DFT results

Compound	Symmetry	Case	Functional	Remark	Result
AcBi3S6	P21/m	sulfur self-interstitial	r2SCAN+rVV10 with HSE06 band edges	further charges may be stable	transition level above valence band (0/-2) 1.55 eV; transition level below conduction band (0/-2) 0.48 eV
Mg2AuInS4	Pmm2	-	AM05	-	volume 23.9 Å³ per atom
Cm3Re2O10	C2/m	-	r²SCAN	-	energy above hull 10 meV/atom; cohesive energy 6.34 eV/atom; density 11.1 g/cm³; net moment 0.00 μB per formula unit; formation energy with spin-orbit coupling -2.662 eV/atom
CsInRuH6	P312	-	RPA@r2SCAN	doubtful: it includes the strain energy of another functional's geometry	formation energy -0.09 eV per atom
LaSc4Zn5	P4/mmm	-	r²SCAN	-	field gradient Vzz (La) -18.7 ×10²¹ V/m²; field gradient's asymmetry (La) 0.00; quadrupole coupling size (La) 93.2 MHz; highest NQR line (La) 20.0 MHz
zinc diarsenide	P43212	silicon on the arsenic site, Wyckoff site 8b, x = 0.17, y = 0.69, z = 0.45	r2SCAN with HSE06 band edges	-	emission width at 300 K (electron capture at charge 0) 0.18 eV
Ra(OH)At·4H2O	P-1	-	r2SCAN+rVV10	-	nearest neighbours (O–H) 0.97 Å; nearest neighbours (H–At) 2.69 Å; nearest neighbours (Ra–O) 2.83 Å
CrRh2Te4	C2/m	-3% biaxial strain parallel to (100)	PBEsol	-	lattice constant a 12.95 Å; lattice constant b 3.895 Å; lattice constant c 6.762 Å; density 8.655 g/cm³; mean distance to the nearest neighbour 2.624 Å; shortest distance from Rh to its first shell of neighbours 2.602 Å
Zn0.5625Mg0.4375S0.375Te0.625/Cd0.375Mg0.625Se0.8125Te0.1875 heterojunction grown on GaSb(001)	-	-	HSE06 with spin–orbit coupling	-	electron barrier from the first layer into the second -0.412 eV; hole barrier from the first layer into the second 0.548 eV; calculated first layer's gap 2.137 eV; calculated second layer's gap 2.273 eV
ordered ZnTe0.5S0.5	Cm	-	r²SCAN	-	elastic constant (C44) 36.0 GPa; elastic constant (C55) 31.2 GPa; elastic constant (C66) 23.1 GPa; elastic constant (C15) 2.9 GPa; elastic constant (C25) 8.2 GPa; elastic constant (C35) -12.8 GPa
Zr2Mn3Ir	R-3m	-	r2SCAN with spin–orbit coupling	-	orbital moments (spins along [4 −4 1], Mn) 0.022 μB
Ni(100) [Fm-3m] grown on Sr2TiO4(001) [I4/mmm]	-	-	r2SCAN+rVV10	-	shortest distance across 2.01 Å; interface dipole 3.26 eV
lanthanum yttrium sulfide	Pnma	at 300 kelvin	r2SCAN+rVV10	-	frequency below which heat is carried in 100 nm grains (50%) 56 cm-1; frequency below which heat is carried in 100 nm grains (90%) 182 cm-1
TlCuThTe3	Cmcm	-	r2SCAN+rVV10 shifted to the HSE06 gap	-	refractive index at 589 nm (along a) 3.87; refractive index at 589 nm (along b) 3.57; refractive index at 589 nm (along c) 3.80
La8Sb5Te	I-4	121Sb Mössbauer spectrum	r2SCAN+rVV10	-	mean isomer shift against InSb 1.31 mm/s
GdPd3	Pm-3m	(111) surface	r²SCAN	-	adsorption energy of whole H2S in r2SCAN -0.76 eV
lithium hexafluorosilicate	P321	-	r²SCAN	-	isochoric specific heat at 298 K 1.07 J/(g K)
SrMg3S4	Cmmm	-	LDA	doubtful: it includes the strain energy of another functional's geometry	formation energy -1.70 eV per atom
Sc3ZrO6	P21/m	-	r²SCAN	-	resistivity times mean free path along worst axis 908 ×10⁻¹⁶ Ω m²
Si2Se	-	sulfur on the selenium site in a sheet, 1 in every 16 substituted	HSE06	-	ionization energy 5.22 eV
graphite-structured C(0001)–Sr(001) interface	-	-	r2SCAN+rVV10	this method failed its lab check	work of separation 0.77 J/m²; work of adhesion (at most twice the metal's surface energy) 0.77 J/m²; contact angle 34 degrees
amorphous Si64B36 at 2.424 g/cm³	-	-	r2SCAN+rVV10	a learned potential made the glass	Cahill-Pohl minimum thermal conductivity at 300 K 1.3 W/(m K); Cahill-Pohl minimum thermal conductivity at high temperature 1.7 W/(m K); longitudinal speed of sound 8.62 km/s; transverse speed of sound 4.99 km/s
Hg3ZrSe2Cl6	P21/c	-	AMSET (on r2SCAN's bands)	-	mobility of electrons in the photodiode 3.6 cm²/(V s); mobility of holes in the photodiode 1.1 cm²/(V s)
ThCr2Si2-type SrRh2As2	-	paired As-on-Rh and Rh-on-As antisites, charge: 0	r²SCAN	-	energy to exchange two nearby atoms 1.44 eV
Cs2PtSe12	P213	-	r2SCAN+rVV10	-	calculated band gap 1.31 eV
CaSeO3	P21/c	-	r²SCAN	-	electron Frohlich coupling 3.81; electron polaron binding 222 meV; electron polaron mass 3.9 m_e; hole Frohlich coupling 6.55; mean longitudinal polar phonon 55 meV
Sr3Sc4O9	R3	conduction electrons	HSE06 with spin–orbit coupling	-	Seebeck coefficient at 300 K (doping 1e+18 per cm³) -459 μV/K; Seebeck coefficient at 300 K (doping 1e+19 per cm³) -266 μV/K; Seebeck coefficient at 300 K (doping 1e+20 per cm³) -122 μV/K; Seebeck coefficient at 300 K (doping 1e+21 per cm³) -83 μV/K
half-Heusler LiInGe	-	hole-type charge carriers	r2SCAN with spin–orbit coupling	The undoped crystal's own electrons and holes change the coefficient by 10 μV/K or more up to 10¹⁸ per cm³ at 300 K, up to 10¹⁹ at 600 K and up to 10²⁰ at 900 K, and the second set's often at heavier doping and lower temperature too. Those values, of which some even have their sign reversed, hang on the gap, and on giving electrons and holes the same relaxation time. r2SCAN can close a real gap	Seebeck coefficient at 600 K (doping 1e+18 per cm³) -47 μV/K; Seebeck coefficient at 600 K (doping 1e+19 per cm³) 158 μV/K; Seebeck coefficient at 600 K (doping 1e+20 per cm³) 143 μV/K
La2Ni2O5	C2/c	at 300 kelvin	r2SCAN+U	-	lattice thermal conductivity (a) 3.4 W/(m K); lattice thermal conductivity (b) 2.4 W/(m K); lattice thermal conductivity (c) 3.0 W/(m K)
scheelite-type ScVO4	I41/a	(001) surface, 7.9 Å film	r2SCAN+D3(BJ)-ATM	-	surface energy 0.86 J/m²
LiMgSb	P4/nmm	temperature: 900, bands: hse06, carriers: holes, doping: 19	AMSET without the carriers' screening of phonons (r2SCAN's bands fitted to HSE06's, with spin-orbit coupling)	-	Seebeck coefficient with 10¹⁹ holes per cm³ at 900 K by AMSET 484 μV/K; peak power factor with holes at 900 K by AMSET 13.3 μW/(cm K²); peak power factor with holes at 900 K by AMSET along the best axis 18.2 μW/(cm K²); ratio of the best axis's peak power factor with holes at 900 K by AMSET to the worst axis's at that doping 5.1; peak figure of merit with holes at 900 K for an assumed lattice 0.72
SiAsH	Pm	-	HSE06	-	calculated band gap 2.21 eV